amorphous Zr67Ge5Te28 oxide
functional: r²SCAN+rVV10
remark: a learned potential made the glass
vibrational contribution to the entropy at 300 K: 2.43 k_B per atom
E<sub>ZPE</sub>: 66.9 meV/atom

Ca<sub>2</sub>InNbO<sub>6</sub> (P2<sub>1</sub>/c)
functional: DFT-r2SCAN
C<sub>v</sub>(50 K): 27 J/(mol K)
C<sub>v</sub>(100 K): 84 J/(mol K)
C<sub>v</sub>(200 K): 161 J/(mol K)
C<sub>v</sub>(298 K): 198 J/(mol K)
C<sub>v</sub>(600 K): 234 J/(mol K)
C<sub>v</sub>(1000 K): 244 J/(mol K)

In<sub>2</sub>Ga<sub>3</sub>P<sub>3</sub>S<sub>3</sub> (Pmm2)
functional: DFT-r2SCAN
50 K vibrational entropy: 41 J/(mol K)
100 K vibrational entropy: 110 J/(mol K)
200 K vibrational entropy: 233 J/(mol K)
298 K vibrational entropy: 326 J/(mol K)
600 K vibrational entropy: 506 J/(mol K)
1000 K vibrational entropy: 644 J/(mol K)

TaMo<sub>2</sub>Si<sub>6</sub> (C222)
functional: DFT-r2SCAN
energy above hull (E<sub>hull</sub>): 39 meV/atom
energy of cohesion: 5.68 eV/atom
total DOS at the Fermi energy: 0.25 per eV per atom
Sommerfeld constant without mass enhancement: 5.40 mJ/(mol K²)
calculated density: 7.31 g cm⁻³
formation energy with SOC: -0.426 eV/atom

K<sub>2</sub>NaInP<sub>2</sub> (Ibam)
functional: r²SCAN+rVV10
C<sub>v</sub>(50 K): 50.4 J/(mol K)
C<sub>v</sub>(100 K): 100.2 J/(mol K)
C<sub>v</sub>(200 K): 133.2 J/(mol K)
C<sub>v</sub>(298 K): 141.6 J/(mol K)
C<sub>v</sub>(600 K): 147.6 J/(mol K)
C<sub>v</sub>(1000 K): 148.8 J/(mol K)

RhCo<sub>2</sub>Ni<sub>8</sub> (C2/m), (010)-plane biaxial strain: -1.6%
functional: PBEsol+DMFT
electronic specific heat coefficient: 183.6 mJ/(mol K²)

NiRh<sub>3</sub>Pt<sub>12</sub> (P4/mmm)
functional: DFT-r2SCAN
energy above hull (E<sub>hull</sub>): 10 meV/atom
energy of cohesion: 5.61 eV/atom
total DOS at the Fermi energy: 1.29 per eV per atom
Sommerfeld constant without mass enhancement: 48.5 mJ/(mol K²)
calculated density: 19.01 g cm⁻³
formation energy with SOC: -0.036 eV/atom

Ag9In4 with Au on 11 of 36 Ag sites and Sn on 3 of 16 In sites
functional: DFT-r2SCAN
relative formation volume: -5.53 %
enthalpy of formation: -0.105 eV/atom
reaction energy for formation from competing phases: 0.037 eV/atom

BaCoNiSb2 (I-4m2)
functional: PBEsol+DMFT
electronic specific heat coefficient: 22.230 mJ/(mol K²)

CsCl-type HfRh
functional: PBEsol+DMFT
electronic specific heat coefficient: 4.316 mJ/(mol K²)
experiment: HfRh (phase not stated): Sommerfeld coefficient 2.5 mJ/(mol K²) (annealed 2 h at 1300 C, low-temperature specific heat)

Ti<sub>2</sub>Ir<sub>3</sub>Ga<sub>2</sub> (R-3m)
functional: DFT-r2SCAN
energy above hull (E<sub>hull</sub>): 86 meV/atom
energy of cohesion: 5.99 eV/atom
total DOS at the Fermi energy: 0.26 per eV per atom
Sommerfeld constant without mass enhancement: 4.34 mJ/(mol K²)
calculated density: 12.28 g cm⁻³
formation energy with SOC: -0.774 eV/atom

Er5Pd2In4 (Pbam)
functional: DFT-r2SCAN
energy above hull (E<sub>hull</sub>): 0.0 meV/atom
total DOS at the Fermi energy: 0.56 per eV per atom
Sommerfeld constant without mass enhancement: 14.4 mJ/(mol K²)
calculated density: 9.68 g cm⁻³